Simulation summary

* YIrO4 in P21/c: r2SCAN cell volume 289.4 Å³, number of atoms in the cell 24
* Rb4KNaBi2 in P-6m2: PET-OMAD-S (machine-learned potential) cell volume 360.4 Å³, number of formula units Z 1
* Sr2HfTiO6 in Fm-3m: PBE cell volume 526.7 Å³, number of formula units Z 4
* inverse Heusler Mn2RuSi: PBE (remark: doubtful) cell volume (Z = 4) 193.8 Å³, volume per atom 12.11 Å³
* Sc2ZrS4 in Cmmm: r²SCAN+rVV10 cell volume 274.5 Å³, number of formula units Z 2
* Zn4SnSi3P8 in C2: PBEsol cell volume 626.8 Å³, number of formula units Z 2
* V5Mn4Al2Si in P-3m1: r2SCAN cell volume (Z = 1) 157.8 Å³
* Mg3Zn2S5 in I4/mmm: PBE+D3(BJ) cell volume 332.8 Å³, number of formula units Z 2